Simulation summary

Calculations on lanthanum nickel bromide (La₂Ni₂Br) (space group Ama2, #40) with DFT (PBEsol) yield a net moment of 0.00 μB per formula unit.